We ran r2SCAN+SOC on BaAu11Zn [C2/m, #12] and found that its density of states N(E) averaged over approximately EF ± 0.4 eV is 0.276 states/eV per atom.